Sb on the Mo site (Sb_Mo) in MoO₃ (Pna2₁, no. 33) (under the most favorable growth conditions for the defect) was studied in r2SCAN with HSE06 band edges, where its E_f(q = +2, EF = E_VBM) equals -0.23 eV, its E_f(q = 0, EF = E_VBM) equals 2.48 eV and its E_f(q = -1, EF = E_VBM) equals 3.56 eV.

Ir₃MnLa₂Si₄ (P-4m2, no. 115) was studied in r2SCAN, where its total DOS at the Fermi energy calculated with SOC equals 0.54 per eV per atom and its binding energy per atom relative to free atoms (SOC included) equals 5.83 eV/atom.

Within r2SCAN, ZrBaGe₂O₇ (C2, no. 5) is found to have a F_vib(50 K) of 68 meV per atom, a F_vib(100 K) of 66 meV per atom, a F_vib(200 K) of 56 meV per atom, a F_vib(298 K) of 39 meV per atom, a F_vib(600 K) of -51 meV per atom and a F_vib(1000 K) of -224 meV per atom.

K3UV2Se6 (C2/m) was studied in r2SCAN+rVV10, where its calculated direct gap Eg^dir equals 0.68 eV and its calculated energy gap including spin-orbit interaction equals 0.57 eV.

Within r2SCAN, Ba3ZrTi2N6 (Pmmn) is found to have a V/N of 16.7 Å3/atom.

Cu₃YO₄ (Pm-3n, no. 223) was studied in r2SCAN+U, where its real permittivity ε′ at 633 nm equals 3.8 and its absorptive part ε2 of the complex permittivity for 633 nm light equals 0.11.

Ni₂Co (P2₁/m, no. 11) was studied in r2SCAN, where its single-crystal elastic constant C11 equals 367 GPa, its single-crystal elastic constant C12 equals 167 GPa, its single-crystal elastic constant C13 equals 126 GPa, its single-crystal elastic constant C22 equals 378 GPa, its single-crystal elastic constant C23 equals 133 GPa and its single-crystal elastic constant C33 equals 406 GPa.

GaInS₃ (P31c, no. 159) was studied in r2SCAN+rVV10, where its sliding barrier ΔE_slide equals 0.47 meV Å⁻².